Computed values

- Sr2MnUO6 (space group P21/c): r2SCAN+U mean Bader basin volume (Sr) 16.6 Å³, mean Bader basin volume (Mn) 9.7 Å³, mean Bader basin volume (U) 13.9 Å³, mean Bader basin volume (O) 14.3 Å³
- BaPd2BiAs (space group P21/m): DFT-r2SCAN mean Bader basin volume (Ba) 25.9 Å³, mean Bader basin volume (Pd) 21.6 Å³, mean Bader basin volume (Bi) 28.8 Å³, mean Bader basin volume (As) 21.9 Å³
- Hg4SeS3 (space group Pmn21): r2SCAN+rVV10 mean Bader basin volume (Hg) 25.7 Å³, mean Bader basin volume (Se) 30.2 Å³, mean Bader basin volume (S) 26.2 Å³
- Tl2SrUS4 (space group P2/m): r2SCAN+rVV10 mean Bader basin volume (Tl) 31.1 Å³, mean Bader basin volume (Sr) 18.4 Å³, mean Bader basin volume (U) 20.1 Å³, mean Bader basin volume (S) 30.2 Å³
- Tl3Bi3PaS8 (space group R-3m): r2SCAN+rVV10 mean Bader basin volume (Tl) 30.8 Å³, mean Bader basin volume (Bi) 22.1 Å³, mean Bader basin volume (Pa) 20.2 Å³, mean Bader basin volume (S) 29.7 Å³
- Ta2NbAl (space group P4/mmm): DFT-r2SCAN mean Bader basin volume (Ta) 19.3 Å³, mean Bader basin volume (Nb) 16.7 Å³, mean Bader basin volume (Al) 14.3 Å³
- GdY2SbO7 (space group Cmcm): DFT-r2SCAN mean Bader basin volume (Gd) 14.8 Å³, mean Bader basin volume (Y) 12.2 Å³, mean Bader basin volume (Sb) 9.0 Å³, mean Bader basin volume (O) 14.1 Å³
- FePtAu2 (space group P4mm): DFT-r2SCAN mean Bader basin volume (Fe) 10.2 Å³, mean Bader basin volume (Pt) 17.5 Å³, mean Bader basin volume (Au) 17.7 Å³
- YTaO4 (yttrium tantalate) (space group P21/c): DFT-r2SCAN mean Bader basin volume (Y) 12.3 Å³, mean Bader basin volume (Ta) 9.1 Å³, mean Bader basin volume (O) 13.3 Å³
- HoVO3 (space group Pnma): r2SCAN+U mean Bader basin volume (Ho) 12.5 Å³, mean Bader basin volume (V) 7.6 Å³, mean Bader basin volume (O) 11.8 Å³
- CoNi (space group P4/nmm): DFT-r2SCAN mean Bader basin volume (Co) 10.5 Å³, mean Bader basin volume (Ni) 10.8 Å³
- Y6NpO12 (space group R-3): r2SCAN+U mean Bader basin volume (Y) 12.5 Å³, mean Bader basin volume (Np) 14.2 Å³, mean Bader basin volume (O) 14.7 Å³